Simulation summary

LiF(100) (Fm-3m)/Si(100) (Fd-3m), coincidence cell 3 was studied in r2SCAN+rVV10, where its shortest distance across the interface equals 1.73 Å and its interfacial dipole shift equals -1.71 eV.